Task: estimate the PBEsol result for monoclinic NbMo2S4 [No. 12].
Answer: calculated VBM–CBM gap 0.00 eV